DFT results

- hexagonal LaFe2Si (space group P6_3/mmc, No. 194): PBEsol bulk modulus 113 GPa
- MgScNi, film with its surfaces parallel to the (001) planes, roughly 8 angstroms thick, using the ordered phase's crystallographic axes, outermost magnesium atoms replaced by cadmium: PBEsol+DMFT maximum dynamically screened moment of a d shell in the paramagnetic state 0.035 μB, max. d-shell μ_inst 0.996 μB, m*/m_band 1.054
- double perovskite Ba2ZnMoO6, Mo_Zn: r2SCAN with HSE06 band edges no. of unpaired electrons for defect charge +4 0.00, no. of unpaired electrons for defect charge +3 1, no. of unpaired electrons for defect charge +1 3
- tetragonal CuIn3P2Te2 (space group P-4m2, No. 115), temperature: 600 K: r2SCAN+rVV10 wavenumber below which modes carry 50% of the heat in a polycrystal with 100 nm grains 51 cm⁻¹, wavenumber below which modes carry 90% of the heat in a polycrystal with 100 nm grains 96 cm⁻¹
- a-Si-Mg-Ta-O (cation ratio Si:Mg:Ta = 42:32:26): a learned potential density (d) 4.132 g/cm^3, atomic density (N) 73.198 atoms/nm³, average coordination number of the cations 4.686
- interface of β-(Al0.75Ga0.25)2O3 with β-(Al0.125Ga0.875)2O3 (substrate: β-Al1.25Ga0.75O3(001)): a dielectric-dependent hybrid + spin-orbit coupling (remark: this method failed a lab check: barrier for holes) valence band lineup (β-(Al0.75Ga0.25)2O3 measured from β-(Al0.125Ga0.875)2O3) -0.253 eV
- tetragonal HfZrPt2Cu2In2 (space group P-4m2, No. 115): r2SCAN elastic stiffness constant C11 239 GPa, elastic stiffness constant C12 90.6 GPa, elastic stiffness constant C13 149 GPa, elastic stiffness constant C33 178 GPa, elastic stiffness constant C44 73.7 GPa, elastic stiffness constant C66 14.3 GPa
- tetragonal Hf3Cu (space group P4/mmm, No. 123), (110) surface, 11.0 Å thick film: rev-vdW-DF2 work function 4.16 eV
- rhombohedral Y8GeSi3Te4 (space group R-3m, No. 166): r2SCAN+rVV10 elastic stiffness constant C11 119 GPa, elastic stiffness constant C12 33.6 GPa, elastic stiffness constant C13 43.2 GPa, elastic stiffness constant C33 111 GPa, elastic stiffness constant C44 54.6 GPa, elastic stiffness constant C14 -17.4 GPa
- Sr2Cu(BO3)2 (space group C2/m): r2SCAN+U mean net atomic charge of Sr from Bader analysis 1.65 e, mean net atomic charge of Cu from Bader analysis 1.19 e, mean net atomic charge of B from Bader analysis 2.40 e, mean net atomic charge of O from Bader analysis -1.55 e
- Rb2CuTaSe4 (space group Fddd), Cu on Ta's site, in the growth that favours it most: r2SCAN+rVV10 with HSE06 band edges ΔE_f(q = +2) with the Fermi energy at the VBM 2.02 eV, ΔE_f(q = 0) with the Fermi energy at the VBM 1.85 eV, ΔE_f(q = -1) with the Fermi energy at the VBM 2.91 eV, ΔE_f(q = -2) with the Fermi energy at the VBM 5.03 eV, ΔE_f(q = -3) with the Fermi energy at the VBM 8.02 eV
- rhombohedral Bi2SnS4 (space group R-3m, No. 166): r2SCAN+rVV10 energy separation between the two highest valence bands 1.00 eV